Computed values

Ba2TaO3N (space group Immm, No. 71); r²SCAN; ΔEf -2.71 eV atom⁻¹
Ni3Pt3Ga2 (space group Pmmm, No. 47); r²SCAN; Ni 3d partial density of states at the Fermi level per eV per Ni atom 0.63; Pt 5d partial density of states at the Fermi level per eV per Pt atom 0.28; Ga 4s partial density of states at the Fermi level per eV per Ga atom 0.14; Ga 4p partial density of states at the Fermi level per eV per Ga atom 0.13